Simulation summary

When intermetallic ZrTa₂Al (P4mm) is calculated with DFT-r2SCAN, the ΔHf is -0.18 eV per atom.
We ran MACE-MPA-0 (machine-learned potential) on strontium magnesium oxide (SrMgO₄) (C2) and found that its lowest zone-center optical phonon frequency (negative if imaginary) is 128.3 cm⁻¹.
We ran phonons alone in r2SCAN, at 300 K on indium sulfide (In₃S₄) (C2/m) and found that its electron mean free path λ at 300 K (r2SCAN) is 4.7 nm.
When intermetallic Au₈Sn (Immm) is calculated with DFT-r2SCAN, the interband contribution to ε2 at 3 eV is 7.6 and the interband contribution to ε2 at 5 eV is 5.2.